r2SCAN run on monoclinic La4B4Cl5 (C2/m) finished: average QTAIM charge of La = 1.76 e, average QTAIM charge of B = -0.75 e, average QTAIM charge of Cl = -0.81 e
r2SCAN+U run on trigonal VTi2Sr3O8 (P-3m1) finished: valence-band hole effective mass within the ab plane = 3.4 mₑ